First-principles data

crystal  space group  method  remark  result
TaVZr2  R-3m  DFT-PBEsol  not the ground state  unit-cell volume (hexagonal axes) 224.7 Å³; number of formula units Z 3; volume per atom 18.73 Å³
NbTaVC2  R3m  PET-OMAD-S (machine-learned potential)  -  unit cell volume (hexagonal axes) 175.7 Å³; number of formula units Z 3
GaAlPSb  Pm  PBE+D3  -  cell volume V 199.4 Å³; number of atoms in the cell 8; volume per atom 24.93 Å³
B2 MoTa  -  rSCAN  -  cell volume 33.24 Å³; number of formula units Z 1
NiCo2  Immm  DFT-r2SCAN  -  volume of the unit cell 63.84 Å³; number of formula units Z 2
Mn2TbBaO6  Cmmm  PBE+U  -  cell volume (40 atoms) 479.6 Å³
CuRh  Pm-3m  optB86b-vdW  -  cell volume V 25.74 Å³; number of formula units Z 1
fluorite-type MgF2  Fm-3m  PBE+D4  doubtful: the cell isn't fully relaxed  unit cell volume (12 atoms) 125.4 Å³
Al2Ir3Ti  C2/m  DFT-r2SCAN  -  unit-cell volume 167.9 Å³; number of formula units Z 2
Co7FeSi16  Fm-3m  DFT-r2SCAN  -  cell volume 1204 Å³; number of formula units Z 4
RbAgMoS4  I-4  r2SCAN+rVV10  -  volume of the unit cell (Z = 2) 364.8 Å³; volume per atom 26.06 Å³
ZnCu2GeS2Se2  Pmn2_1  DFT-PBEsol  -  unit-cell volume 317.1 Å³; number of atoms in the cell 16
zirconium titanate  P2_1  PET-OMat-S (machine-learned potential)  -  unit cell volume (12 atoms) 131.9 Å³
Y2ZrGe2  P4/mbm  DFT-r2SCAN  -  volume of the unit cell (Z = 2) 229.7 Å³
scheelite-type hafnium silicate  -  DFT-r2SCAN  -  cell volume V (24 atoms) 232.3 Å³
GaLa2Ge3  C2  r2SCAN+SOC  -  unit-cell volume (12 atoms) 285.3 Å³